When BaPd2Al (No. 166) is calculated with r2SCAN meta-GGA, the permittivity at 633 nm (ε1) is -4.1 and the permittivity at 633 nm (ε2) is 8.2.

When CaYRhGe2 (C2/m) is calculated with r2SCAN meta-GGA, the permittivity at 633 nm (ε1) is 5.3 and the permittivity at 633 nm (ε2) is 17.

When Ca2Ag3Ga2 (No. 12) is calculated with r2SCAN meta-GGA, the permittivity at 633 nm (ε1) is -12 and the permittivity at 633 nm (ε2) is 14.

We ran r2SCAN meta-GGA on Au2AgGe (No. 225) and found that its permittivity at 633 nm (ε1) is -1.4 and its permittivity at 633 nm (ε2) is 32.